Computed values

Ta₂Se₃ (P2₁/m) by r2SCAN, for the best-conducting or the mean polarisation => lowest plasmon energy for the electric field along the most conductive direction or averaged over directions 22.00 eV
BiTh₂N₂ (I4/mmm), wavelength: 633, thickness: 10 by PBEsol, for the best-conducting or the mean polarisation => lowest plasmon energy for the electric field along the most conductive direction or averaged over directions 1.54 eV
rock-salt YSe by r2SCAN, for the best-conducting or the mean polarisation => lowest plasmon energy for the electric field along the most conductive direction or averaged over directions 2.79 eV
TiOI (Pmmn) by r2SCAN, for the best-conducting or the mean polarisation => lowest plasmon energy for the electric field along the most conductive direction or averaged over directions 2.01 eV